| formula | symmetry | theory | result |
|---|---|---|---|
| cubic barium tin oxide | Pm-3m | r²SCAN | unit-cell volume 70.50 Å³; number of formula units Z 1 |
| CsCaPmCl6 | P-31c | r2SCAN+rVV10 | unit-cell volume (Z = 2) 643.0 Å³ |
| Hf4Ir4BiSb3 | P-43m | r2SCAN+rVV10 | unit-cell volume (Z = 1) 251.3 Å³ |
| Pd8Al | I4/mmm | r²SCAN | unit-cell volume (Z = 2) 264.8 Å³ |
| LaIr3 | R-3m | rev-vdW-DF2 | unit-cell volume (hexagonal axes, Z = 9) 666.4 Å³ |
| ZrSnO4 | Cmmm | GGA-PBEsol | unit-cell volume (Z = 2) 150.0 Å³; volume per atom 12.50 Å³ |
| SrCuSn | P63/mmc | r²SCAN | unit-cell volume (6 atoms) 163.5 Å³ |
| HfZr2CN2 | C2 | GGA-PBE | unit-cell volume (Z = 2) 147.5 Å³ |
| Rb2LiNF6 | Fm-3m | PET-MAD-S 1.6 (machine-learned potential) | unit-cell volume (40 atoms) 520.8 Å³ |
| HfPtAu7 | Imm2 | SevenNet-0 (machine-learned potential) | unit-cell volume 324.8 Å³; number of formula units Z 2 |
| AcCoO3 | Pm-3m | r²SCAN | unit-cell volume 59.25 Å³; number of atoms in the cell 5; volume per atom 11.85 Å³ |
| wurtzite SiGe | P63mc | GGA-PBEsol | unit-cell volume 84.77 Å³; number of atoms in the cell 4 |